| Formula | Symmetry | Functional | Remark | Result |
|---|---|---|---|---|
| NaPb2LaSnSe5 | Cm | SCAN | - | total magnetic moment 0.00 μB per formula unit |
| hexagonal SrMgNi3Zn | P-6m2 | DFT-r2SCAN | - | magnetic moment 0.00 μB/formula unit |
| rhombohedral RhPSe | R3 | DFT-r2SCAN | - | net moment per formula unit 0.00 μB |
| hexagonal SrPd5 | P6/mmm | vdW-DF-cx | - | M_tot per f.u. 0.00 μB |
| triclinic In17RuMo2SbO36 | P1 | DFT-r2SCAN | - | net moment 0.00 μB/formula unit |
| orthorhombic KLiBa2Th4N3F13 | Cmmm | r2SCAN+rVV10 | - | total magnetic moment 0.00 μB per formula unit |
| EuIn2P2 | P63/mmc | r2SCAN+rVV10 | - | total spin moment per formula unit 7.0 μB |
| orthorhombic MnFeAl12 | Amm2 | DFT-r2SCAN | - | total magnetic moment 0.00 μB per formula unit |
| CaMnO3 | Pm-3m | r2SCAN+rVV10 | not the ground state | total magnetic moment per formula unit 3.00 μB |
| cubic LaNiO3 | Pm-3m | DFT-r2SCAN | - | net moment per formula unit 1.0 μB |
| tetragonal Mn2CoNi | P4/mmm | DFT-PBE | - | magnetic moment per formula unit 8.74 μB |
| cubic Na3SF | Pm-3m | HSE06+D3 | - | magnetic moment 0.00 μB per formula unit |